Simulation summary

At the PBEsol+DMFT level, Mo3AlNi2 [P3m1] shows an electronic heat capacity coefficient of 16.200 mJ/(mol K²).